First-principles data

r2SCAN+rVV10 with HSE06 band edges gives the As self-interstitial in ordered InAs0.5P0.5 in I-42d, no. 122 (in the growth that favours it most) a defect formation energy ΔHD,q (q = +1, EF = EV) of 2.16 eV, a defect formation energy ΔHD,q (q = 0, EF = EV) of 3.01 eV and a defect formation energy ΔHD,q (q = -1, EF = EV) of 4.05 eV. r2SCAN with HSE06 band edges gives F on Se's site in CuAlSeS in I212121 (in the growth that favours it most) a defect formation energy ΔHD,q (q = +1, EF = EV) of 0.79 eV, a defect formation energy ΔHD,q (q = 0, EF = EV) of 2.83 eV and a defect formation energy ΔHD,q (q = -1, EF = EV) of 4.33 eV. r2SCAN with HSE06 band edges predicts that substitutional Cl on the O site in NaI3O8 in P-4, no. 81 (site 4h at 0.27 0.43 0.79, in equilibrium with the phases into which the crystal would decompose) has a defect formation energy ΔHD,q (q = +1, EF = EV) of -0.36 eV, a defect formation energy ΔHD,q (q = 0, EF = EV) of 2.52 eV and a defect formation energy ΔHD,q (q = -1, EF = EV) of 5.01 eV. r2SCAN+rVV10 with HSE06 band edges predicts that a Ga-site vacancy in Ga2TeS2 in Cc, no. 9 (site 4a at 0 0.07 0, in the growth that favours it most) (remark: further charges may be stable) has a defect formation energy ΔHD,q (q = +1, EF = EV) of 1.63 eV, a defect formation energy ΔHD,q (q = 0, EF = EV) of 2.21 eV, a defect formation energy ΔHD,q (q = -1, EF = EV) of 3.15 eV, a defect formation energy ΔHD,q (q = -2, EF = EV) of 4.65 eV and a defect formation energy ΔHD,q (q = -3, EF = EV) of 6.58 eV. r2SCAN+rVV10 with HSE06 band edges gives substitutional Al on the Sn site in Ag2SnSeS2 in Cmc21, no. 36 (in the growth that favours it most) a defect formation energy ΔHD,q (q = +1, EF = EV) of 1.48 eV, a defect formation energy ΔHD,q (q = 0, EF = EV) of 1.01 eV and a defect formation energy ΔHD,q (q = -1, EF = EV) of 1.09 eV. r2SCAN with HSE06 band edges gives Nb vacancy in BaNb2O4 in Pbcm (site 4d at 0.15 0.75 0.25, in the growth that favours it most) a defect formation energy ΔHD,q (q = -3, EF = EV) of 5.97 eV. r2SCAN with HSE06 band edges predicts that substitutional N on the O site in Pb2ZrTiO6 in R3m, no. 160 (site 9b at 0.18 0.82 0.8, in the growth that favours it most) has a defect formation energy ΔHD,q (q = +2, EF = EV) of 0.99 eV, a defect formation energy ΔHD,q (q = 0, EF = EV) of 3.58 eV and a defect formation energy ΔHD,q (q = -1, EF = EV) of 4.62 eV. r2SCAN+rVV10 with HSE06 band edges predicts that a Ga-site vacancy in HgGa4Sb4Te in R3m, no. 160 (site 3a at 0 0 0.2, in the growth that favours it most) has a defect formation energy ΔHD,q (q = +1, EF = EV) of 2.59 eV, a defect formation energy ΔHD,q (q = 0, EF = EV) of 2.21 eV, a defect formation energy ΔHD,q (q = -1, EF = EV) of 2.23 eV, a defect formation energy ΔHD,q (q = -2, EF = EV) of 2.38 eV and a defect formation energy ΔHD,q (q = -3, EF = EV) of 2.76 eV. r2SCAN+rVV10 with HSE06 band edges predicts that an In-site vacancy in BiIn2GaS6 in P21/m, no. 11 (site 2e at 0.24 0.25 0.78, in the growth that favours it most) has a defect formation energy ΔHD,q (q = +3, EF = EV) of -0.18 eV, a defect formation energy ΔHD,q (q = +2, EF = EV) of 0.43 eV, a defect formation energy ΔHD,q (q = +1, EF = EV) of 0.49 eV, a defect formation energy ΔHD,q (q = 0, EF = EV) of 2.34 eV, a defect formation energy ΔHD,q (q = -1, EF = EV) of 3.21 eV and a defect formation energy ΔHD,q (q = -3, EF = EV) of 5.95 eV. r2SCAN with HSE06 band edges predicts that Al on Zn's site in BaZnGaF7 in P21/c (in the growth that favours it most) has a defect formation energy ΔHD,q (q = +1, EF = EV) of -4.86 eV, a defect formation energy ΔHD,q (q = 0, EF = EV) of 1.16 eV and a defect formation energy ΔHD,q (q = -1, EF = EV) of 8.24 eV. r2SCAN with HSE06 band edges predicts that substitutional Zr on the Sc site in CaSc2O4 in Fd-3m, no. 227 (in the growth that favours it most) (remark: further charges may be stable) has a defect formation energy ΔHD,q (q = +1, EF = EV) of -4.23 eV. r2SCAN with HSE06 band edges predicts that Sc on the Sr site in SrSc2F8 in C2/m, no. 12 (in the growth that favours it most) (remark: further charges may be stable) has a defect formation energy ΔHD,q (q = +1, EF = EV) of -5.22 eV and a defect formation energy ΔHD,q (q = 0, EF = EV) of 1.51 eV. r2SCAN with HSE06 band edges gives substitutional P on the Si site in La2SiO4Se in Pbcm, no. 57 (in the growth that favours it most) a defect formation energy ΔHD,q (q = +1, EF = EV) of -0.87 eV and a defect formation energy ΔHD,q (q = -1, EF = EV) of 3.96 eV. r2SCAN with HSE06 band edges gives substitutional Li on the Ca site in rosiaite-type CaSb2O6 (in the growth that favours it most) a defect formation energy ΔHD,q (q = +3, EF = EV) of 2.02 eV, a defect formation energy ΔHD,q (q = +1, EF = EV) of 2.93 eV, a defect formation energy ΔHD,q (q = 0, EF = EV) of 2.61 eV and a defect formation energy ΔHD,q (q = -1, EF = EV) of 3.99 eV. r2SCAN with HSE06 band edges predicts that the Se self-interstitial in Sc2Se3 in Fddd, no. 70 (in the growth that favours it most) (remark: further charges may be stable) has a defect formation energy ΔHD,q (q = 0, EF = EV) of 1.57 eV. r2SCAN+rVV10 with HSE06 band edges gives Cd on the Te site in ordered Mg0.75Cd0.25Te in P-4m2, no. 115 (site 2g at 0 0.5 0.63, in the growth that favours it most) a defect formation energy ΔHD,q (q = +2, EF = EV) of 0.00 eV, a defect formation energy ΔHD,q (q = +1, EF = EV) of 1.26 eV, a defect formation energy ΔHD,q (q = 0, EF = EV) of 2.64 eV, a defect formation energy ΔHD,q (q = -1, EF = EV) of 4.92 eV, a defect formation energy ΔHD,q (q = -2, EF = EV) of 7.69 eV and a defect formation energy ΔHD,q (q = -3, EF = EV) of 11.27 eV. r2SCAN with HSE06 band edges gives an O-site vacancy in TiGeO4 in P21/c, no. 14 (site 4e at 0.35 0.7 0.66, in the growth that favours it most) (remark: further charges may be stable) a defect formation energy ΔHD,q (q = +2, EF = EV) of -3.52 eV, a defect formation energy ΔHD,q (q = +1, EF = EV) of -0.50 eV and a defect formation energy ΔHD,q (q = 0, EF = EV) of 2.23 eV. r2SCAN with HSE06 band edges predicts that Cl vacancy in Na2Ca3B5O8(SO4)2(OH)2Cl in C2/c (in the growth that favours it most) has a defect formation energy ΔHD,q (q = +1, EF = EV) of -2.59 eV, a defect formation energy ΔHD,q (q = 0, EF = EV) of 3.12 eV and a defect formation energy ΔHD,q (q = -1, EF = EV) of 7.42 eV. r2SCAN with HSE06 band edges gives a F-site vacancy in beta-YSF (site 2d at 1/3 2/3 0.75, in the growth that favours it most) (remark: The perfect crystal gains by a distortion that a defect or a carrier set off in another calculation, so it is probably unstable at 0 K, and these numbers are for the undistorted form) a defect formation energy ΔHD,q (q = +1, EF = EV) of -3.53 eV and a defect formation energy ΔHD,q (q = 0, EF = EV) of 0.00 eV. r2SCAN+rVV10 with HSE06 band edges predicts that the Pr self-interstitial in Rb3Pr3P4S16 in P-1, no. 2 (in the growth that favours it most) (remark: further charges may be stable) has a defect formation energy ΔHD,q (q = 0, EF = EV) of 4.08 eV, a defect formation energy ΔHD,q (q = -1, EF = EV) of 6.35 eV and a defect formation energy ΔHD,q (q = -2, EF = EV) of 9.61 eV. r2SCAN with HSE06 band edges gives substitutional Zr on the Sc site in orthorhombic LaScO3 in Pnma, no. 62 (in the growth that favours it most) (remark: further charges may be stable) a defect formation energy ΔHD,q (q = +1, EF = EV) of -4.38 eV, a defect formation energy ΔHD,q (q = 0, EF = EV) of 0.79 eV and a defect formation energy ΔHD,q (q = -1, EF = EV) of 7.47 eV. r2SCAN+rVV10 with HSE06 band edges predicts that N vacancy in C12H10CdN2O8 in P2/c (in equilibrium with the phases into which the crystal would decompose) (remark: Its formation energy is below zero at every Fermi level, so either the crystal takes up this defect in bulk, or a competing phase that would limit it isn't listed) has a defect formation energy ΔHD,q (q = +1, EF = EV) of -1.91 eV, a defect formation energy ΔHD,q (q = 0, EF = EV) of -0.29 eV and a defect formation energy ΔHD,q (q = -1, EF = EV) of 2.80 eV. r2SCAN with HSE06 band edges predicts that substitutional O on the As site in IrSbAs in P21/c, no. 14 (in the growth that favours it most) has a defect formation energy ΔHD,q (q = +1, EF = EV) of 1.64 eV, a defect formation energy ΔHD,q (q = 0, EF = EV) of 2.61 eV and a defect formation energy ΔHD,q (q = -1, EF = EV) of 2.90 eV. r2SCAN with HSE06 band edges gives a Ca-site vacancy in CaAl4S7 in Pmn21, no. 31 (in the growth that favours it most) (remark: further charges may be stable) a defect formation energy ΔHD,q (q = -2, EF = EV) of 4.59 eV. r2SCAN+rVV10 with HSE06 band edges gives interstitial Cu in Au2O(SeO3)2 in Pba2 (in equilibrium with the phases into which the crystal would decompose) (remark: further charges may be stable) a defect formation energy ΔHD,q (q = +2, EF = EV) of -0.59 eV. r2SCAN with HSE06 band edges gives interstitial Ag in delafossite AgInO2 in R-3m (in equilibrium with the phases into which the crystal would decompose) a defect formation energy ΔHD,q (q = 0, EF = EV) of 1.88 eV. r2SCAN with HSE06 band edges predicts that substitutional N on the O site in Na2Sb4O7 in C2/c, no. 15 (site 8f at 0.21 0.32 0.04, in the growth that favours it most) (remark: further charges may be stable) has a defect formation energy ΔHD,q (q = +2, EF = EV) of 1.49 eV, a defect formation energy ΔHD,q (q = +1, EF = EV) of 2.16 eV, a defect formation energy ΔHD,q (q = 0, EF = EV) of 2.88 eV and a defect formation energy ΔHD,q (q = -1, EF = EV) of 4.30 eV. r2SCAN with HSE06 band edges predicts that the Ba self-interstitial in BaMo4O8(PO4)2 in I-42m, no. 121 (in the growth that favours it most) (remark: further charges may be stable) has a defect formation energy ΔHD,q (q = +2, EF = EV) of 0.07 eV and a defect formation energy ΔHD,q (q = +1, EF = EV) of 2.27 eV. r2SCAN with HSE06 band edges predicts that an O-site vacancy in PbAs2O6 in P-31m, no. 162 (in the growth that favours it most) (remark: further charges may be stable) has a defect formation energy ΔHD,q (q = +2, EF = EV) of -1.64 eV, a defect formation energy ΔHD,q (q = +1, EF = EV) of 0.57 eV, a defect formation energy ΔHD,q (q = 0, EF = EV) of 2.40 eV, a defect formation energy ΔHD,q (q = -1, EF = EV) of 4.90 eV and a defect formation energy ΔHD,q (q = -2, EF = EV) of 7.36 eV. r2SCAN with HSE06 band edges gives Ga on the P site in Ca3Ga2P4 in C2/c, no. 15 (site 8f at 0.11 0.33 0.48, in the growth that favours it most) a defect formation energy ΔHD,q (q = +2, EF = EV) of 2.08 eV, a defect formation energy ΔHD,q (q = +1, EF = EV) of 2.08 eV, a defect formation energy ΔHD,q (q = 0, EF = EV) of 2.30 eV, a defect formation energy ΔHD,q (q = -1, EF = EV) of 2.77 eV and a defect formation energy ΔHD,q (q = -2, EF = EV) of 3.91 eV. r2SCAN+rVV10 with HSE06 band edges gives substitutional Si on the As site in Ag3AsSe4 in Pmn21, no. 31 (in the growth that favours it most) a defect formation energy ΔHD,q (q = 0, EF = EV) of 0.66 eV and a defect formation energy ΔHD,q (q = -1, EF = EV) of 0.75 eV. r2SCAN with HSE06 band edges predicts that the O self-interstitial in Li8Nb2O9 in P-1, no. 2 (in the growth that favours it most) has a defect formation energy ΔHD,q (q = +2, EF = EV) of -0.21 eV, a defect formation energy ΔHD,q (q = +1, EF = EV) of 0.85 eV, a defect formation energy ΔHD,q (q = 0, EF = EV) of 2.15 eV, a defect formation energy ΔHD,q (q = -1, EF = EV) of 3.81 eV and a defect formation energy ΔHD,q (q = -2, EF = EV) of 6.28 eV.